DFT results

rhombohedral GeSb2SeTe3 (space group R3m, no. 160) | vdW-DF2 | volume of the conventional unit cell (hexagonal axes, 21 atoms): 734.3 Å³
orthorhombic C9H11ClCu2O10 (space group Cmcm, no. 63) | r2SCAN+rVV10 | volume of the unit cell: 1492 Å³ | number of formula units Z: 4 | volume per atom: 11.30 Å³
tetragonal Nb7V (space group I4/mmm, no. 139) | GFN1-xTB (tight binding) | volume of the unit cell (Z = 2): 282.5 Å³
orthorhombic Fe2CoNiB2 (space group Fmm2, no. 42) | GGA-PBE | unit cell volume: 213.2 Å³ | number of formula units Z: 4